* monoclinic Na2Li2PdO4 in C2/m: hybrid DFT (HSE06) computed VBM–CBM gap 2.61 eV
* tetragonal RhIrPt2 in I-4m2: DFT (r2SCAN) computed VBM–CBM gap 0.00 eV